Simulation summary

formula	space group	system	functional	result
Ni9Zn2Al	P4/mmm, no. 123	-	DFT-r2SCAN	σ_abs/V for a small spherical nanoparticle in water at λ = 400–700 nm 18 μm²/μm³; σ_abs/V for a small spherical nanoparticle in water at λ = 700–1350 nm 3.5 μm²/μm³
KMgBi	P4/nmm, no. 129	-	r2SCAN+rVV10	shear modulus of elasticity 14.8 GPa; modulus of elasticity in tension 36.8 GPa; Poisson's ratio 0.24; mass density 4.57 g/cm^3; B 23.7 GPa; universal elastic anisotropy (AU) 0.61
Ta5Ga3	I4/mcm, no. 140	-	DFT-r2SCAN	electronic DOS in a window of about ±0.4 eV centered on the Fermi energy 0.536 states/eV per atom
Ba3CaPu2O9	P-3m1	-	DFT-r2SCAN	NN Pu–O separation 2.07 Å; NN Ca–O separation 2.28 Å; NN Ba–O separation 3.00 Å
TiBiTe2	P-6m2	-	DFT-HSE06	computed E_gap 0.00 eV
SrTiTeO6	P-31c, no. 163	-	r2SCAN shifted to the HSE06 gap	absorption threshold for vertical transitions at α = 1 μm⁻¹ 4.88 eV; computed absorption onset energy minus bandgap 0.50 eV; absorption threshold for vertical transitions at α = 10 μm⁻¹ 5.16 eV; optical absorption coefficient for vertical transitions at a wavelength of 589 nm 0.00 per μm; ideal solar cell efficiency for a 0.5 μm thick absorber with direct absorption only 0.0 %
Sc3InS6	R3	S on In's site	r2SCAN with HSE06 band edges	(+/0) charge transition level above the VBM 0.94 eV; (+/0) charge transition level below the CBM 1.46 eV; (0/-) charge transition level above the VBM 0.97 eV; (0/-) charge transition level below the CBM 1.43 eV
Sr2Zn4Ga	P21/m	-	DFT-r2SCAN	density of states at the Fermi level 0.43 per eV per atom